First-principles data

Within r2SCAN, orthorhombic Al2 La1 O6 Y1 in Pmc21 is found to have a cell volume V (20 atoms) of 211.8 Å³ and a volume per atom of 10.59 Å³.